Within PBEsol+DMFT, Ti2Ru4Ni2Al3Si (I4mm) is found to have an electronic specific heat coefficient C_el/T of 10.20 mJ/(mol K²). Nb4HgAlC2 (P-6m2) was studied in PBEsol+DMFT, where its electronic specific heat coefficient C_el/T equals 9.832 mJ/(mol K²). Within PBEsol+DMFT, Rh3NiGa2 (P-3m1) is found to have an electronic specific heat coefficient C_el/T of 27.036 mJ/(mol K²). Within PBEsol+DMFT, C2CuN2Se2 (C2/m) is found to have an electronic specific heat coefficient C_el/T of 7.882 mJ/(mol K²).